Simulation summary

formula  symmetry  functional  calculated band-gap energy [eV]
In2Al4As5Sb  P3m1  SCAN+rVV10  0.64